Sc6TeSSe in Cm | r²SCAN | volume of the unit cell (Z = 2): 385.8 Å³
TaVSiC3 in P3m1 | r²SCAN | conventional cell volume (Z = 1): 71.87 Å³ | volume per atom: 11.98 Å³
ordered In0.5Al0.5BSb2 in I-42m | r²SCAN | volume of the unit cell: 396.1 Å³ | number of atoms in the cell: 16
Ta2ReZn in Fm-3m | GGA-PBEsol | unit cell volume (Z = 4): 254.2 Å³
Fe3MnNi4 in I4/mmm | r2SCAN+rVV10 (remark: doubtful: it relaxed to a cell whose proportions differ from the given one's by over 8%) | volume of the unit cell: 182.0 Å³ | number of formula units Z: 2
CaMnAs in P4/nmm | GGA-PBE | cell volume (6 atoms): 119.0 Å³
CuAgZn in P3m1 | HSE | volume of the unit cell: 44.82 Å³ | number of formula units Z: 1
SrBaH3Br in C2/m | r²SCAN | volume of the conventional unit cell (24 atoms): 478.6 Å³
CdCoO3 in Pnma | SevenNet-l3i5 (machine-learned potential) | cell volume: 221.1 Å³ | number of atoms in the cell: 20 | volume per atom: 11.05 Å³
ordered In0.75Al0.25As in Pm | WC | volume of the unit cell: 216.5 Å³ | number of atoms in the cell: 8
tetragonal CeC2 in I4/mmm | r²SCAN | unit cell volume: 92.94 Å³ | number of atoms in the cell: 6 | volume per atom: 15.49 Å³
zinc-blende BP | GGA-PBE | unit cell volume (8 atoms): 93.97 Å³
ordered Hf0.5Zr0.5O2 in Cmmm | r²SCAN | conventional cell volume: 152.5 Å³ | number of atoms in the cell: 12
ordered Ti5Zn4Al0.5Ga0.5 in I4/mmm | HSE | unit cell volume: 619.0 Å³ | number of atoms in the cell: 40 | volume per atom: 15.48 Å³
O3-CoLiO2 | GGA-PBE | unit cell volume (hexagonal axes): 99.52 Å³ | number of atoms in the cell: 12 | volume per atom: 8.293 Å³
ZrPt8 in I4/mmm | r²SCAN | unit cell volume (Z = 2): 283.0 Å³
ErS in Fm-3m | r²SCAN | unit cell volume (Z = 4): 161.0 Å³
ordered CdTe0.8Se0.2 in P3m1 | r2SCAN+rVV10 | volume of the conventional unit cell: 666.8 Å³ | number of atoms in the cell: 20 | volume per atom: 33.34 Å³
β-cristobalite-type GeO2 in I-42d | MACE-MPA-0+D3(BJ) (machine-learned potential) | unit cell volume: 195.0 Å³ | number of atoms in the cell: 12
In2Mn in P4/mmm | GGA-PBEsol | conventional cell volume (Z = 1): 61.14 Å³ | volume per atom: 20.38 Å³
Mg5Zn3S8 in Pm | r²SCAN | conventional cell volume: 342.7 Å³ | number of formula units Z: 1
CuGd2O4 in I4/mmm | GGA-PBEsol | unit cell volume (14 atoms): 175.0 Å³
Tc2HfPa in Fm-3m | r2SCAN+rVV10 | conventional cell volume (16 atoms): 296.2 Å³ | volume per atom: 18.51 Å³
Zr4AuIn3 in P4/mmm | r2SCAN+SOC | unit cell volume: 170.2 Å³ | number of formula units Z: 1